Simulation summary

1. SrIn2P2 [P6_3/mmc]: r²SCAN+rVV10 unit-cell volume (10 atoms) 260.6 Å³
2. In5As2Sb3 [Imm2]: r2SCAN meta-GGA unit-cell volume 648.1 Å³, number of formula units Z 2